{"formula": "InGeSe3", "sg": "R-3, no. 148", "xc": "DFT (r2SCAN)", "calculated smallest direct band-gap energy E_g,dir [eV]": 1.44, "calculated band gap with SOC [eV]": 1.13}
{"formula": "CdAlCl4", "sg": "P-1, no. 2", "xc": "r²SCAN+rVV10", "remark": "without LO-TO splitting", "highest Γ-point phonon frequency [cm^-1]": 533}
{"formula": "InAl2P2As", "sg": "I-4m2", "case": "(100) surface, 8.0 Å film", "xc": "DFT (LDA)", "conduction band minimum below the vacuum level [eV]": 4.38}
{"formula": "InGaAl2Sb2As2", "sg": "Cm", "case": "+1.2% uniaxial strain along [010]", "xc": "DFT (r2SCAN)", "remark": "without LO-TO splitting", "highest Γ-point phonon frequency [cm^-1]": 336}
{"formula": "YPo", "sg": "R-3m", "xc": "DFT (r2SCAN)", "formation energy from the elements [eV/atom]": -1.14}
{"formula": "LiTlHPO3", "sg": "C2, no. 5", "xc": "r²SCAN+rVV10", "V_zz at the H nucleus [×10²¹ V/m²]": 1.64, "quadrupole asymmetry parameter for hydrogen": 0.01, "magnitude of the H quadrupole coupling constant [MHz]": 0.113, "highest H NQR frequency [MHz]": 0.085, "V_zz at the P nucleus [×10²¹ V/m²]": 0.45, "quadrupole asymmetry parameter for phosphorus": 0.37}
{"formula": "Ga5Al3TiO14", "sg": "P1, no. 1", "case": "pair: Al Ga", "xc": "a learned potential", "energy cost of the most favorable two-atom site exchange from a machine learning interatomic potential, in cells relaxed by that potential and not by DFT [eV]": -0.06, "MLIP energy of the most stable alternative ordering relative to the crystal (smallest cells, or any cell if clearly below the crystal, relaxed with the MLIP but not DFT) [meV/atom]": -7}
{"formula": "ordered BaTe0.8S0.2", "sg": "Immm, no. 71", "xc": "r²SCAN+rVV10", "hull distance [meV/atom]": 30, "E_coh [eV/atom]": 4.57, "volumetric mass density [g cm⁻³]": 4.98, "formation energy E_f calculated with spin–orbit coupling (SOC) [eV/atom]": -2.146}
{"formula": "Ag5Sn", "sg": "P-62m, no. 189", "xc": "hybrid DFT (HSE06)", "frequency of the lowest Γ-point optical mode (negative values denote imaginary frequencies) [cm^-1]": 63.29}
{"formula": "Ga12PoS11", "sg": "P31m, no. 157", "xc": "HSE06+D3", "calculated band gap with SOC [eV]": 1.93, "volumetric mass density [g cm⁻³]": 4.43, "signed distance to the hull of all other phases (positive above) [meV/atom]": 18}
{"formula": "NdSeF", "sg": "P4/nmm, no. 129", "xc": "hybrid DFT (HSE06)", "remark": "4f levels left out", "calculated smallest direct band-gap energy E_g,dir [eV]": 1.74}
{"formula": "Y4TeS2", "sg": "R-3m, no. 166", "xc": "r²SCAN+rVV10", "total m_s (with SOC) [μB per formula unit]": 0.19}